According to DFT-PBEsol, LaAu₂Ge₂ (space group I4/mmm) has a lowest zone-center optical phonon frequency (negative if imaginary) of 19.77 cm⁻¹.